Simulation summary

Formula  Symmetry  Case  Method  Remark  Directionally averaged HSE06 κL at room temperature [W/(m K)]  HSE06-BTE phonon thermal conductivity at room temperature, minimised over all directions [W/(m K)]  κL,max/κL,min at room temperature (HSE06, BTE)
Pt2PdMnO6  Cmmm, No. 65  temperature: 300  Boltzmann equation in the hybrid HSE06  without scattering by spins  31.4  20.54  2.14